First-principles data

| formula | symmetry | method | remark | result |
|---|---|---|---|---|
| V$_2$O$_5$ | C2/m, no. 12 | r2SCAN | - | unit cell volume (Z = 2) 197.2 Å³ |
| Ba2Ca3Au2 | C2/m | r2SCAN | - | cell volume V 517.9 Å³; number of atoms in the cell 14; volume per atom 36.99 Å³ |
| Fe3Ni | P63/mmc | HSE06 | not the ground state | volume of the conventional unit cell (Z = 2) 98.06 Å³ |
| In$_3$AlSb$_4$ | Pm, no. 6 | PBEsol | - | unit cell volume 264.9 Å³; number of formula units Z 1 |
| C$_{16}$H$_{14}$N$_2$O$_2$S | P$\bar{1}$, no. 2 | r2SCAN+rVV10 | - | unit cell volume (70 atoms) 674.8 Å³ |
| SrCaZr2O6 | I-42m | MACE-MPA-0+D3(BJ) (machine-learned potential) | - | unit cell volume 275.1 Å³; number of atoms in the cell 20 |
| ScReZn | P3m1, no. 156 | r2SCAN | - | unit cell volume (12 atoms) 202.4 Å³ |
| TaHf$_7$N$_4$ | P3m1, no. 156 | HSE06 | - | cell volume V (12 atoms) 182.4 Å³ |
| cubic Rb$_3$Bi | - | r2SCAN+rVV10 | - | volume of the unit cell (16 atoms) 703.4 Å³ |
| NbAuAl | I4mm, no. 107 | r2SCAN | - | unit cell volume 99.34 Å³; number of formula units Z 2 |
| PtNiSi$_2$ | Pmn2$_1$, no. 31 | PBEsol | - | cell volume (Z = 2) 107.6 Å³ |
| Ga$_4$NP$_2$As | R3m, no. 160 | rMS-RPBEl | - | conventional cell volume (hexagonal axes, Z = 3) 456.6 Å³; volume per atom 19.02 Å³ |